At the DFT (r2SCAN) level, 2H-Au shows a reflectivity at 450 nm of 51 %, a reflectivity at 550 nm of 52 %, a reflectivity at 633 nm of 82 % and a reflectivity at 650 nm of 87 %.
According to hybrid DFT (HSE06), K2Ca2I5Br in Amm2 has a mean nearest-neighbour (NN) distance of iodine for a coordination number of 2 of 3.157 angstrom.
According to r2SCAN+U, FeAl2SnO6 in P1, No. 1 has a net magnetic moment μ of 0.00 μB per atom.
At the DFT (r2SCAN) level, Ba3Sb2O6 in P-1, No. 2 shows a shear modulus μ of 20 GPa and a Young's modulus of 53 GPa.
According to TM, the (001) surface of rock-salt CrN in Fm-3m (6.1 Å film) (remark: not the ground state) has a calculated VBM–CBM gap of 0.00 eV.
According to r2SCANh, Hf2ZrTiO8 in P-42m, No. 111 ((001) plane strained biaxially by -0.5%) has a calculated VBM–CBM gap of 4.79 eV.
At the DFT (r2SCAN) level, Ti5AuZn4 in Pmmm, No. 47 shows an average Bader charge of Ti of 1.06 e, an average Bader charge of Au of -1.55 e and an average Bader charge of Zn of -0.93 e.
According to DFT (r2SCAN), Li2PbGeS4 in I-42m, No. 121 has a K/G of 2.09, a longitudinal sound velocity of 4.02 km/s, a transverse speed of sound of 2.17 km/s, an average sound velocity of 2.43 km/s, a Debye temperature θ_D of 262 K and a κ_ph,min of 0.61 W m⁻¹ K⁻¹.
At the DFT (r2SCAN) level, MoPt3 in I4/mmm, No. 139 shows an electric field gradient V_zz at Mo of 1.87 ×10²¹ V/m², an asymmetry parameter of the electric field gradient at Mo of 0.00, an absolute value of eQV_zz/h at the molybdenum nucleus of 0.997 MHz and a highest nuclear quadrupole resonance frequency of molybdenum of 0.299 MHz.
According to r2SCAN with spin–orbit coupling, conduction-band electrons in olivine-type LiInSiO4 has a thermoelectric power at 600 K and a carrier density of 1e+18 cm⁻³ of -472 μV K⁻¹, a thermoelectric power at 600 K and a carrier density of 1e+19 cm⁻³ of -277 μV K⁻¹ and a thermoelectric power at 600 K and a carrier density of 1e+20 cm⁻³ of -109 μV K⁻¹.
At the r2SCAN+rVV10 level, γ-PdCl2 (at 300 kelvin) shows a median free path ℓ of the phonons that carry heat of 18 nm, a κ-weighted median phonon speed of 1.9 km/s and a median phonon scattering time for heat-carrying modes of 7.6 ps.
At the DFT (r2SCAN) level, Pd7CuAs2 in I4/mmm, No. 139 shows a mean Bader basin volume V_Bader of Pd of 16.6 Å^3, a mean Bader basin volume V_Bader of Cu of 11.8 Å^3 and a mean Bader basin volume V_Bader of As of 14.5 Å^3.
At the r2SCAN+U shifted to the HSE06 gap level, Ba2CeMoO6 in I4/m, No. 87 shows a calculated absorption edge offset above E_g of 0.18 eV, a direct absorption onset at α = 10 μm⁻¹ of 1.57 eV, a 589 nm absorption coefficient due to k-conserving transitions of 5.6 per μm and a theoretical maximum power conversion efficiency of a 0.5 μm thick solar cell from direct absorption of 20.9 %.
At the DFT (r2SCAN) level, Ti5Mo4In in P4/mmm, No. 123 shows an ω_p of 5.08 eV, an rms Fermi velocity ⟨v_F²⟩^(1/2) of 3.69 ×10⁵ m/s, a figure of merit ρ_0λ of 7.65 ×10⁻¹⁶ Ω m², an ω_p,min of 2.67 eV, a maximum plasma energy ħω_p of 5.92 eV and a ρλ product along the best axis of 5.64 ×10⁻¹⁶ Ω m².
At the HSE06+D3 level, C7H6N2 in P21, No. 4 (remark: doubtful) shows a harmonic average of the effective mass of holes over crystal directions of 6.426 m_0.
At the r2SCAN+rVV10 level, Ag4HfTe4 in I-42m, No. 121 shows a formation energy relative to the convex hull of 60 meV atom⁻¹, a cohesive energy of 3.59 eV per atom, a ρ_calc of 6.97 g cm⁻³ and a formation enthalpy with spin-orbit coupling of -0.314 eV per atom.
At the DFT (r2SCAN) level, Cs2Li4WO6 in P-3m1 shows a harmonic average of the effective mass of holes over crystal directions of 2.070 m_0.
At the r2SCAN+U level, MgNiFe4O8 in C2/m, No. 12 (remark: without LO-TO splitting) shows a maximum zone-center phonon frequency (no LO-TO splitting) of 702 cm^-1.
At the DFT (PBEsol) level, Co4PdS5 in I-4, No. 82 shows a ρ_calc of 5.73 g cm⁻³, an energy above the convex hull of competing phases of 137 meV atom⁻¹ and a N(E_F) of 0.85 per eV per atom.
At the r2SCAN+rVV10 level, GeSeS in Pmm2 (at 300 K) shows a lattice thermal conductivity κ_L in the a direction of 29 W m⁻¹ K⁻¹, a LTC along the b-axis of 22 W m⁻¹ K⁻¹ and a lattice thermal conductivity κ_l in the c direction of 1.2 W m⁻¹ K⁻¹.
At the DFT (r2SCAN) level, Y5Zr in Amm2, No. 38 shows a DOS at E_F of 1.16 per eV per atom.
At the WC level, LaYC4 in Cmmm, No. 65 shows a V/N of 15.1 Å3/atom.
According to DFT (r2SCAN), the (101) surface plane of Hf4GeSi in P4/mcc, No. 124 (slab thickness = 6.1 Å) has a mean density of states in a window of roughly ±0.2 eV centred on E_F of 0.747 states/eV per atom.
At the r2SCAN+rVV10 level, Ge15As8Te4 in Pm-3n, No. 223 shows a V/N of 22.1 Å3/atom.